At the HSE06 hybrid DFT level, the Lu 4d5/2 core level of Ba3Lu4O9 (space group R32) shows an EB referred to the valence-band maximum (VBM) of 187.42 eV. According to HSE06 hybrid DFT, the inner-shell 1s electrons of F atoms in F2NP (space group Cmc2_1, No. 36) has an EB referred to the valence-band maximum (VBM) of 683.72 eV. According to HSE06 hybrid DFT, the Bi 4f7/2 core level of Bi2(SeO3)2(SeO4) (space group C2/c) has an EB referred to the valence-band maximum (VBM) of 155.57 eV. At the r2SCAN meta-GGA level, the inner-shell 3d electrons of Se atoms in ordered InSe0.75S0.25 (space group P6_3mc, No. 186) (reference: 2H-NbSe2, in space group 194) shows an EB referred to the valence-band maximum (VBM) of 53.74 eV, a XPS chemical shift of 0.64 eV, an initial-state CLS of 0.10 eV and a screening contribution to the core-level shift of 0.54 eV. At the r2SCAN meta-GGA level, the inner-shell 2p electrons of P atoms in N8O6P6Sr3 (space group P-3, No. 147) (reference: CoP, in space group 62) shows an EB referred to the valence-band maximum (VBM) of 131.53 eV, a XPS chemical shift of 2.03 eV, an initial-state CLS of -0.19 eV and a screening contribution to the core-level shift of 2.23 eV. At the r2SCAN+U level, the inner-shell 2p3/2 electrons of Co atoms in CoF4K2 (space group C2/m, No. 12) shows an EB referred to the valence-band maximum (VBM) of 780.74 eV. At the r2SCAN meta-GGA level, the inner-shell 3d electrons of In atoms in InSbSe3 (space group Pnma, No. 62) (reference: indium, in space group 139) shows an EB referred to the valence-band maximum (VBM) of 443.67 eV, a XPS chemical shift of -0.23 eV, an initial-state CLS of -0.89 eV and a screening contribution to the core-level shift of 0.66 eV. At the r2SCAN meta-GGA level, the inner-shell 2p electrons of Al atoms in ordered Sc0.25Al0.75N (space group Cm, No. 8) (reference: aluminium, in space group 225) shows an EB referred to the valence-band maximum (VBM) of 71.44 eV, a XPS chemical shift of -1.26 eV, an initial-state CLS of -2.97 eV and a screening contribution to the core-level shift of 1.71 eV. According to HSE06 hybrid DFT, the inner-shell 2p3/2 electrons of Si atoms in forsterite (Mg2O4Si) (space group Pnma, No. 62) has an EB referred to the valence-band maximum (VBM) of 98.35 eV. At the HSE06 hybrid DFT level, the Bi 4f7/2 core level of bismuthinite (Bi2S3) (space group Pnma) shows an EB referred to the valence-band maximum (VBM) of 155.75 eV. According to HSE06 hybrid DFT, the Te 3d5/2 core level of Te4O9 (space group R-3) has an EB referred to the valence-band maximum (VBM) of 570.91 eV. According to HSE06 hybrid DFT, the inner-shell 3d5/2 electrons of In atoms in delafossite AgInO2 (space group R-3m, No. 166) has an EB referred to the valence-band maximum (VBM) of 440.06 eV.